Simulation summary

1. CaCdGeP₂ in No. 186: DFT (PBEsol) unit cell volume 226.5 Å³, number of atoms in the cell 10
2. LaAlGe in No. 194: DFT (r2SCAN) unit cell volume 284.4 Å³, number of atoms in the cell 12